{"formula": "Ir₂Zr₅", "sg": "C2/c", "xc": "r2SCAN", "imaginary part of the interband dielectric function at 3 eV": 14, "imaginary part of the interband dielectric function at 5 eV": 11}
{"formula": "Ni(111) on Sc2Si2O7(110) (thortveitite structure)", "xc": "r2SCAN+rVV10", "remark": "this method failed a lab check: a work of adhesion's change between two substrates", "work of separation [J m⁻²]": 1.06, "adhesion energy Wad (capped at twice the metal's surface energy) [J m⁻²]": 1.06, "contact angle (CA) [degrees]": 125}
{"formula": "Cs3Bi2ScS6", "sg": "C2/m", "xc": "r2SCAN+rVV10", "energy above hull (E_hull) [meV per atom]": 3, "cohesive energy (E_coh) [eV atom⁻¹]": 3.80, "volumetric mass density [g cm⁻³]": 5.11, "SOC-corrected formation energy [eV atom⁻¹]": -1.233}
{"formula": "C₁₀H₁₄Cl₄N₄Zn", "sg": "C2/c", "xc": "r2SCAN+rVV10", "Bader volume averaged over Zn sites [Å3]": 12.4, "Bader volume averaged over C sites [Å3]": 10.1, "Bader volume averaged over N sites [Å3]": 14.8, "Bader volume averaged over H sites [Å3]": 4.8, "Bader volume averaged over Cl sites [Å3]": 33.5}